Simulation summary

Within r2SCAN+rVV10, HgCdTe2(001) (P-4m2) [zincblende (100)] on an InSb(100) (F-43m) substrate is found to have a minimum distance across the interface of 2.76 angstrom.